crystal & symmetry & system & functional & result \\
\hline
Sc$_3$Zr$_2$B$_8$Bi$_2$ & P$\bar{6}$m2, #187 & - & r2SCAN & magnetic moment per atom 0.00 μB per atom \\
CsCO$_2$N$_6$ & P2$_1$/c, #14 & - & r2SCAN & ΔE$_{hull}$ 679 meV per atom; E$_{coh}$ per atom 4.28 eV atom⁻¹; theoretical density 2.75 g/cm³ \\
Ca$_2$Rh$_3$Cd & R$\bar{3}$m, #166 & - & PET-OMat-S (machine-learned potential) & lowest zone-centre optic mode frequency (negative when imaginary) 63.88 cm⁻¹ \\
BaGa$_2$O$_4$ & Cmc2$_1$, #36 & T/K = 300 & r2SCAN & frequency at which the normalised accumulated lattice thermal conductivity reaches 50% 43 cm⁻¹; frequency at which the normalised accumulated lattice thermal conductivity reaches 90% 138 cm⁻¹ \\